DFT results

GaAlNAs (P2221), neutral Al vacancy, 32-atom cell, from the pure elements
functional: PET-MAD-S 1.6 (machine-learned potential)
formation energy: 2.39 eV

PdPS (palladium phosphide sulfide) (#198), neutral v_S defect, 24-atom cell, chemical potentials of the pure elements
functional: SevenNet-l3i5 (machine-learned potential)
formation energy: 1.27 eV

L12 Pt3Zn (Pm-3m), neutral Pt vacancy, Pt-rich
functional: DFT (r2SCAN)
formation energy: 1.38 eV

VRu2Zn (Fm-3m), neutral V vacancy, 32-atom cell, from the pure elements
functional: r2SCAN+SOC
formation energy: 4.38 eV

PdSe (palladium(II) selenide) (#84), neutral v_Pd defect, lattice site 2e, (x, y, z) = (0, 0, 0.25), at the Pd-rich chemical potential
functional: DFT (r2SCAN)
formation energy: 1.96 eV

SrCa5Ag6 (#10), neutral v_Ca defect (site 1 of 3), 24-atom cell, chemical potentials of the pure elements
functional: DFT-PBEsol
formation energy: 0.71 eV

Mg3TiNi2 (#227), neutral v_Ni defect, nickel chemical potential at its upper limit
functional: DFT (r2SCAN)
formation energy: 1.89 eV

ErPdSn (#189), neutral v_Sn defect, tin chemical potential at its upper limit
functional: DFT (r2SCAN)
remark: ends as Pd on Sn's site beside a vacancy of Pd
formation energy: 2.38 eV

fcc Ca (Fm-3m), neutral Ca vacancy, Ca-rich
functional: DFT (r2SCAN)
formation energy: 1.29 eV

BaOs4Sb12 (#204), neutral v_Sb defect, 34-atom cell, chemical potentials of the pure elements
functional: PET-OMAD-S (machine-learned potential)
formation energy: 3.06 eV

GeSi7 (#160), neutral v_Si defect (site 7 of 14), Ge-rich case, periodic cell with 48 atoms
functional: DFT (LDA)
remark: doubtful: it includes the strain energy of another functional's geometry
formation energy: 3.08 eV

Hf3GeO8 (#215), neutral v_Hf defect, hafnium chemical potential at its upper limit
functional: DFT (r2SCAN)
formation energy: 16.29 eV

HfTi7N8 (#225), neutral v_Hf defect, hafnium chemical potential at its upper limit
functional: DFT (r2SCAN)
formation energy: 2.57 eV

Y3PdAl5 (#157), neutral Pd_Y defect, 27-atom cell, chemical potentials of the pure elements
functional: DFT (LDA)
remark: doubtful: it includes the strain energy of another functional's geometry
formation energy: 1.97 eV

CuGaCr4S8 (F-43m), neutral Cu-on-S antisite (next to 3 Cr and 1 Cu), 28-atom cell, from the pure elements
functional: SOGGA11
remark: not the ground state; doubtful: it includes the strain energy of another functional's geometry
formation energy: 2.89 eV

Na2LaTlI6 (#146), neutral v_Na defect (site 2 of 2), 30-atom cell, chemical potentials of the pure elements
functional: MACE-MPA-0 (machine-learned potential)
formation energy: 2.26 eV

ZrCu4Ag (#216), neutral v_Cu defect, copper chemical potential at its upper limit
functional: DFT (r2SCAN)
formation energy: 1.21 eV

rhombohedral perovskite LaCuO3, neutral v_O defect, oxygen chemical potential at its upper limit
functional: DFT (r2SCAN)
formation energy: 1.49 eV

Hf4Ru7Si6 (#229), neutral v_Ru defect (6-fold site), 34-atom cell, chemical potentials of the pure elements
functional: PET-MAD-S 1.6 (machine-learned potential)
formation energy: 4.36 eV

Zr4ZnGa (#97), neutral Ga_Zr defect, 24-atom cell, chemical potentials of the pure elements
functional: hybrid DFT (HSE06)
remark: doubtful: it includes the strain energy of another functional's geometry
formation energy: 0.34 eV

Au7Al3 (#186), neutral v_Au defect (7-fold site), Al-rich case, periodic cell with 40 atoms
functional: DFT-PBEsol
formation energy: 0.45 eV

Ca3Ag2Zn (Cmmm), neutral H interstitial, 24-atom cell, from the pure elements
functional: PET-OMAD-S (machine-learned potential)
formation energy: -0.35 eV

BaPtBi (P-6m2), neutral H interstitial, 24-atom cell, from the pure elements
functional: MS1
remark: doubtful: it includes the strain energy of another functional's geometry
formation energy: 0.07 eV

Mn3As (#63), neutral v_Mn defect, 4c position, (x, y, z) = (0, 0.81, 0.25), manganese-rich environment
functional: DFT (r2SCAN)
formation energy: 0.64 eV

Tl2Au4S3 (#59), neutral v_Tl defect, 36-atom cell, chemical potentials of the pure elements
functional: DFT-PBEsol
formation energy: 1.42 eV

La4AgGa (P4/mcc), neutral La vacancy, 24-atom cell, from the pure elements
functional: hybrid DFT (HSE06)
remark: doubtful: it includes the strain energy of another functional's geometry
formation energy: 1.48 eV

Ti5Cu3Al2 (#156), neutral v_Al defect (site 1 of 2), 40-atom cell, chemical potentials of the pure elements
functional: PET-MAD-S 1.6 (machine-learned potential)
formation energy: 2.04 eV

NbRhSi (#62), neutral Si_Rh defect, 24-atom cell, chemical potentials of the pure elements
functional: r2SCAN+SOC
remark: doubtful: it includes the strain energy of another functional's geometry
formation energy: 2.03 eV

Sr4Ga3Ge (#25), neutral Ga_Ge defect, 32-atom cell, chemical potentials of the pure elements
functional: DFT-PBEsol
formation energy: 0.61 eV

Sc2Pd5Au5 (#12), neutral v_Au defect (next to 2 Au, 8 Pd and 2 Sc), 36-atom cell, chemical potentials of the pure elements
functional: WC
remark: doubtful: it includes the strain energy of another functional's geometry
formation energy: 1.91 eV

NbMo3As6 (#8), neutral B_i defect, 30-atom cell, chemical potentials of the pure elements
functional: hybrid DFT (HSE06)
remark: doubtful: it includes the strain energy of another functional's geometry
formation energy: 0.40 eV

TiPt2Ga (#59), neutral Ga_Ti defect, 32-atom cell, chemical potentials of the pure elements
functional: PET-OMat-S (machine-learned potential)
formation energy: 1.70 eV